DFT results

| Compound | Space group | Functional | Remark | Result |
|---|---|---|---|---|
| ordered Hf0.5Ti1.5SO3 | C2/m, No. 12 | SevenNet-l3i5 (machine-learned potential) | - | unit cell volume 311.2 Å³; number of atoms in the cell 24 |
| InPd2Pt | P4/mmm, No. 123 | rev-vdW-DF2 | - | cell volume (Z = 1) 65.27 Å³ |
| Fe15Mn2Sm2 | R-3m, No. 166 | r2SCAN meta-GGA | - | volume of the conventional unit cell (hexagonal axes, Z = 3) 809.4 Å³; volume per atom 14.20 Å³ |
| ordered W2Ga0.5Al0.5C | P-6m2, No. 187 | DFT (PBEsol) | - | unit cell volume (8 atoms) 104.8 Å³ |
| AuMoTa | Cmmm, No. 65 | PET-OMat-S (machine-learned potential) | - | cell volume V (12 atoms) 203.9 Å³; volume per atom 16.99 Å³ |
| NbScSr2O6 | P4/mmm, No. 123 | DFT (PBEsol) | - | unit cell volume (Z = 1) 131.4 Å³; volume per atom 13.14 Å³ |
| Fe4CuLa3Sr2O15 | R-3m, No. 166 | r²SCAN+U | - | conventional cell volume (hexagonal axes, 75 atoms) 873.8 Å³; volume per atom 11.65 Å³ |
| NiPdAs | P-62m, No. 189 | DFT (PBEsol) | - | volume of the unit cell 121.5 Å³; number of formula units Z 3 |
| alpha-HfNI | - | r²SCAN+rVV10 | - | unit-cell volume (Z = 2) 142.4 Å³; volume per atom 23.74 Å³ |
| V2MoSi | Ama2 | optB88-vdW | - | unit cell volume (16 atoms) 216.6 Å³; volume per atom 13.54 Å³ |
| CdCu2SiTe3S | Pc, No. 7 | r2SCAN meta-GGA | - | volume of the unit cell 409.5 Å³; number of formula units Z 2; volume per atom 25.59 Å³ |
| Au3Al | Fmmm | DFT (PBEsol) | doubtful: it relaxed to a cell whose proportions differ from the given one's by over 8% | cell volume 265.7 Å³; number of formula units Z 4 |
| Bi12GeO20 | I23, No. 197 | r²SCAN+D4 | - | unit cell volume (66 atoms) 1042 Å³ |
| CuGd2RbS4 | Cmcm, No. 63 | DFT (PBE) | - | cell volume (32 atoms) 777.0 Å³ |
| AlGaAs2 | P-4m2, No. 115 | DFT-LDA | - | conventional cell volume 178.1 Å³; number of formula units Z 2; volume per atom 22.27 Å³ |
| ThSi2-type BaGe2 | - | HSEsol | - | conventional cell volume (12 atoms) 326.2 Å³; volume per atom 27.18 Å³ |
| ZrHfB2O | R3m, No. 160 | r2SCAN meta-GGA | - | volume of the unit cell (hexagonal axes, 15 atoms) 162.4 Å³; volume per atom 10.83 Å³ |
| Sr2GaGeP | P21/m | r2SCAN meta-GGA | - | unit cell volume 284.9 Å³; number of atoms in the cell 10 |
| Ge3Sn2SiN8 | Pm | rev-vdW-DF2 | - | unit-cell volume 190.2 Å³; number of formula units Z 1 |
| RuO2 | P4_2/mnm, No. 136 | r2SCAN meta-GGA | - | unit cell volume (Z = 2) 62.88 Å³; volume per atom 10.48 Å³ |
| Fe2AsTe | P6_3/mmc, No. 194 | r2SCAN meta-GGA | doubtful: it relaxed to a cell whose proportions differ from the given one's by over 8% | conventional cell volume (8 atoms) 147.5 Å³ |
| BAsH5Br | Cmc2_1, No. 36 | PET-OMAD-S+D3(BJ) (machine-learned potential) | - | conventional cell volume 428.2 Å³; number of formula units Z 4 |
| GaAlP2 | P-4m2, No. 115 | optB88-vdW | - | volume of the unit cell 83.80 Å³; number of formula units Z 1 |
| hexagonal CdSe | - | HSEsol | - | volume of the conventional unit cell 111.9 Å³; number of atoms in the cell 4; volume per atom 27.97 Å³ |
| ordered Mg0.4Cd0.6S0.2Te0.8 | Cm, No. 8 | HSE06 hybrid DFT | - | unit cell volume 644.9 Å³; number of atoms in the cell 20 |
| B2 AgLi | - | PW91 | - | unit cell volume (2 atoms) 31.78 Å³ |
| SnOS | P2_13, No. 198 | r2SCAN meta-GGA | - | unit cell volume 188.1 Å³; number of atoms in the cell 12 |
| Ag3CuPt6W2 | I4mm, No. 107 | DFT (PBEsol) | - | unit cell volume (24 atoms) 363.6 Å³ |
| Sc6Mn3Al2GaC3 | C2/m | DFT (PBEsol) | - | volume of the conventional unit cell 445.0 Å³; number of formula units Z 2; volume per atom 14.83 Å³ |
| AlNi7Ge2 | I4/mmm, No. 139 | BEEF-vdW | - | unit-cell volume (Z = 2) 257.5 Å³ |
| ZrSrF6 | Fm-3m, No. 225 | r2SCAN meta-GGA | - | unit cell volume (Z = 4) 697.6 Å³ |
| Ta3CeS6 | P6_322, No. 182 | r2SCAN meta-GGA | - | unit-cell volume 422.0 Å³; number of formula units Z 2; volume per atom 21.10 Å³ |